First-principles data

formula & symmetry & theory & states at the Fermi level [per eV per atom] \\
\hline
Na14Ba14CaN6 & Fm-3m & r2SCAN & 0.53 \\
Mn3CoNi12 & P4/mmm & r2SCAN & 0.63 \\